## orthorhombic BaSiO3 in Pnma
r²SCAN results
computed direct band gap: 4.83 eV

## trigonal LiAl(SO4)2 in P3
HSE results
computed direct band gap: 5.71 eV

## rhombohedral RbInBr2 in R-3m
HSE results
computed direct band gap: 3.52 eV

## monoclinic RbFe(O2)(S2O6) in P2/m
HSE results
computed direct band gap: 2.47 eV
ρ_calc: 3.03 g/cc

## hexagonal NbBr5 in P63/mmc
HSE06+D3 results
computed direct band gap: 2.97 eV
ρ_calc: 3.82 g/cc
E_hull (compound itself excluded from the hull): 61 meV per atom
expt.: NbBr5 (orthorhombic): density = 4.36 g/cm³ (directly measured density)

## AcSn2Br7 in Pmn21
HSE results
computed direct band gap: 3.30 eV

## Li2Y4NiO8 in C2/m
HSE results
computed direct band gap: 5.28 eV

## cubic LiBa4Sb3O12 in Im-3m
HSE results
computed direct band gap: 3.58 eV

## trigonal LiCuBeS2 in P3m1
r²SCANh results
computed direct band gap: 2.89 eV
ρ_calc: 3.27 g/cc
E_hull (compound itself excluded from the hull): 122 meV per atom

## monoclinic Bi2InO2F5 in Cm
HSE results
computed direct band gap: 4.04 eV

## Be2VN3 in Cc
r²SCAN results
computed direct band gap: 2.47 eV

## stannite-type Cu2HgSiTe4
HSE results
computed direct band gap: 0.87 eV
ρ_calc: 6.37 g/cc
expt.: density = 6.551 g/cm³ (stannite, 300 K, X-ray)